Compound	Space group	Method	Result
calcite-type MnCO3	-	mBJ	total spin moment 0.00 μB/formula unit
FeGa4N5	Cmc21, #36	r2SCAN+rVV10	magnetic moment per formula unit 0.00 μB
KNaAl2Bi2Sb6	Pmn21	r2SCAN+rVV10	magnetic moment 0.00 μB/formula unit
Y4SiTe3	P2/c, #13	r2SCAN	magnetic moment 0.00 μB/formula unit